HfZn4 in Imma was studied in r2SCAN, where its single-crystal elastic constant C44 equals 31.1 GPa, its single-crystal elastic constant C55 equals 67.8 GPa and its single-crystal elastic constant C66 equals 39.8 GPa.
Within r2SCAN, Zr2Ni2Rh in P4/mbm is found to have a ρλ product along the least favorable axis of 13.1 ×10⁻¹⁶ Ω m².
Ba5Pd6Ge6 in Im-3m was studied in r2SCAN, where its ε_2 at 3 eV excluding the intraband (Drude) term equals 10 and its ε_2 at 5 eV excluding the intraband (Drude) term equals 5.6.
Within r2SCAN, Zr2PO2 in P-3m1 is found to have a maximum local magnetic moment of 0.13 Bohr magnetons, a volume magnetization μ_0M of 0.00 T, a Fermi-level spin polarization magnitude of 0.00 % and an energetic preference for ferromagnetism over the lowest-lying alternative ordering of -7 meV per magnetic atom.
C19H16N4O in Cc was studied in r²SCAN+rVV10, where its E_form equals -0.05 eV per atom.
Within HSE06, RbCaF3 (rubidium calcium fluoride) in Pm-3m is found to have an aggregate shear modulus of 28.1 GPa, an orientation-averaged Young's modulus of 71.1 GPa, an isotropic Poisson's ratio of 0.266, an elastic modulus C11 of 108 GPa, an elastic modulus C12 of 21.8 GPa and an elastic modulus C13 of 21.8 GPa. Measurements on it find a shear modulus of 27.28 GPa (perovskite, 298 K, Hill average of measured single-crystal constants, ultrasonic pulse) and a Poisson's ratio of 0.27 (cubic perovskite, 298 K, Hill average of measured single-crystal elastic constants, ultrasonic pulse).
Y3CNS in P3m1 (wavelength: 850, thickness: 600, diameter: 5, bias: 1.2, gap: HSE06, bands: hse06) was studied in a photodiode's simulation (drift-diffusion, with HSE06's gap and carriers and r²SCAN's spectrum), where its photodiode 3 dB bandwidth equals 33.66 GHz, its QE at 850 nm equals 100 %, its bandwidth × quantum efficiency equals 33.66 GHz and its saturation photocurrent density equals 20373.4 A/cm².
Within r²SCAN + spin-orbit coupling, p-type transport in Ti(PO4)F in C2/c is found to have an absolute Seebeck coefficient S(T = 600 K) at doping level N = 1e+18 cm⁻³ of 819 uV/K, an absolute Seebeck coefficient S(T = 600 K) at doping level N = 1e+19 cm⁻³ of 620 uV/K, an absolute Seebeck coefficient S(T = 600 K) at doping level N = 1e+20 cm⁻³ of 422 uV/K and an absolute Seebeck coefficient S(T = 600 K) at doping level N = 1e+21 cm⁻³ of 225 uV/K.
Within r²SCAN+U, βII-lithium iron silicate is found to have a lithium phonon band centre of 437 cm^-1, an iron phonon band centre of 197 cm^-1, a silicon phonon band centre of 580 cm^-1 and an oxygen phonon band centre of 487 cm^-1.
cubic ZrPt3 was studied in PBEsol (remark: without LO-TO splitting), where its highest optical phonon frequency at Γ equals 178 cm^-1.
ordered Ta0.75Nb0.25W0.5Mo0.5 in I4mm was studied in MACE-MPA-0 (machine-learned potential), where its shear sound speed (polycrystalline) equals 2.405 km s⁻¹ and its Debye temperature Θ_D from the average sound velocity equals 313.6 K.
Pb(111) on Nb2O5(100) (B-type pentoxide structure) was studied in r²SCAN+rVV10 (remark: this method failed a lab check: a work of adhesion's change between two substrates), where its interfacial cleavage energy equals 0.45 J/m^2, its min(W_sep, 2γ_metal) equals 0.45 J/m^2 and its Young's contact angle equals 92 °.
Within HSE06, the (010) surface of NaNd2IrO6 in P21/c (ending in O over O and Nd, from the bulk band edges) (remark: 4f levels left out) is found to have a conduction band minimum below the vacuum level of 3.66 eV.
Within r2SCAN, the (110) face of γ-germanium nitride in Fd-3m (terminated by half a plane of N over half a plane of Ge, half a plane of N and Ge2N2, from the bulk band edges) is found to have a surface ionization potential (IP) of 7.39 eV.
Within r²SCAN + spin-orbit coupling, n-type conduction in 3R-molybdenum ditelluride in R3m (remark: The undoped crystal's own electrons and holes change the coefficient by 10 μV/K or more up to 10¹⁹ per cm³ at 900 K, and the second set's often at heavier doping and lower temperature too. Those values hang on the gap, and on giving electrons and holes the same relaxation time. r2SCAN usually makes a gap too narrow. HSE06 gives these bands a gap of 1.18 eV) is found to have an absolute Seebeck coefficient S(T = 900 K) at doping level N = 1e+18 cm⁻³ of -310 uV/K, an absolute Seebeck coefficient S(T = 900 K) at doping level N = 1e+19 cm⁻³ of -549 uV/K, an absolute Seebeck coefficient S(T = 900 K) at doping level N = 1e+20 cm⁻³ of -378 uV/K and an absolute Seebeck coefficient S(T = 900 K) at doping level N = 1e+21 cm⁻³ of -187 uV/K.
Within r2SCAN, Zr4GeSb in P4/mcc (remark: metallic, and in good metals electrons carry most of the heat) is found to have a bulk modulus divided by modulus of rigidity of 1.47, a speed of sound (longitudinal) of 5.62 km s⁻¹, a shear wave velocity of 3.36 km s⁻¹, a Debye velocity of 3.71 km s⁻¹, a Debye temperature θ_D of 398 K and a minimum lattice thermal conductivity of 0.89 W/(m·K).
Within r2SCAN, KYP4O12 in C2/c is found to have a K-site V_zz of -1.43 ×10²¹ V/m², an asymmetry parameter of the electric field gradient at K of 0.34, a K quadrupolar coupling constant C_Q (absolute value) of 2.08 MHz, a highest nuclear quadrupole resonance frequency of potassium of 1.06 MHz, an Y-site V_zz of -1.62 ×10²¹ V/m² and an asymmetry parameter of the electric field gradient at Y of 0.95.
V_Ca in Ca3AlN3 in P2_1/c (site 4e at 0.35 0.72 0.8) was studied in HSE06, where its (-/2-) double acceptor level above the valence band equals 0.78 eV and its (-/2-) double acceptor level below the conduction band equals 2.86 eV.
rhombohedral RbNdSe2 (0001) on top of rhombohedral MoS2 (0001) was studied in r²SCAN+rVV10, where its work of separation (WoS) equals 0.306 J/m^2, its shortest distance across the interface equals 3.45 angstrom and its interfacial dipole equals -2.82 eV.
Within r²SCAN+rVV10, Cs3Ac2PaTe6 in C2/m is found to have a net magnetic moment μ of 0.00 Bohr magnetons per atom.
Si on In's site next to W on In's site in bixbyite In2O3 in Ia-3 was studied in r2SCAN, where its E_b (> 0 is attractive) for Si_In^{+} + W_In^{3+} → (Si_In-W_In)^{4+} equals -0.19 eV.
Within the study of a defect (r²SCAN+rVV10, against HSE06's band edges), interstitial H in Cu3Be2B3Te8 in P-4 is found to have a formation energy of the defect with the Fermi level at mid-gap, under growth conditions that favour it of 1.03 eV.
RbPuBr3 in Pnma was studied in r²SCAN+U, where its onset of opposite-spin states below the top of the valence band equals 3.98 eV and its opposite-spin conduction band edge above the CBM equals 0.26 eV.
Within r²SCAN+rVV10, Rb2AgAlSb2 in Ibam is found to have a volume of 31.3 A^3/atom.
YGa2Ge in P4/mmm was studied in r2SCAN, where its optical reflectivity R at 450 nm equals 70 %, its optical reflectivity R at 550 nm equals 69 %, its optical reflectivity R at 633 nm equals 68 % and its optical reflectivity R at 650 nm equals 69 %.
Within r²SCAN+rVV10, RbSrBiBr6 in P-31c is found to have a Bader partial charge averaged over Rb sites of 0.86 e, a Bader partial charge averaged over Sr sites of 1.59 e, a Bader partial charge averaged over Bi sites of 1.55 e and a Bader partial charge averaged over Br sites of -0.67 e.
ZnGeF6 (zinc hexafluorogermanate) in R-3 was studied in r2SCAN, where its band gap pressure coefficient equals 46.3 meV/GPa, its theoretical band-gap deformation potential dE_g/d ln V equals -1.46 eV, its theoretical direct-gap volume deformation potential a_V equals -1.53 eV and its inverse volume compressibility equals 31.5 GPa.
Zr2Mn5AlB2 in P4/mbm was studied in r2SCAN, where its plasma frequency equals 2.70 eV, its v_F,rms equals 2.59 ×10⁵ m/s, its figure of merit ρ_0λ equals 22.5 ×10⁻¹⁶ Ω m², its plasma frequency along the direction where it is lowest equals 1.66 eV, its Drude plasma energy (maximum over directions) equals 4.03 eV and its figure of merit ρλ along the optimal transport axis equals 11.6 ×10⁻¹⁶ Ω m².
Within r²SCAN + spin-orbit coupling, Rb2ZrBr2Cl4 in I4/mmm is found to have a SOC-induced valence-band spin splitting of 0.00 meV, a linear spin-splitting coefficient for holes of 0.00 eV Å, a conduction band spin-splitting energy of 0.00 meV and a coefficient α of the linear-in-k spin splitting in the conduction band of 0.00 eV Å.
CuScAs2O7 in C2 was studied in r2SCAN, where its powder SHG coefficient equals 18.9 pm/V, its maximum SHG coefficient d for parallel pump and harmonic polarizations equals 34.1 pm/V and its Miller's delta equals 0.573 pm/V.
Rb2LiVSe4 in Fddd was studied in r²SCAN+rVV10, where its VB1–VB2 splitting equals 0.00 eV.
Within HSE06, the (Mg_Ga + In_Ga) complex in wurtzite gallium nitride in P6_3mc (remark: a level of In_Ga–Mg_Ga(0) may be missing) is found to have an E_b (> 0 is attractive) for In_Ga^{0} + Mg_Ga^{0} → (In_Ga-Mg_Ga)^{0} of -0.03 eV.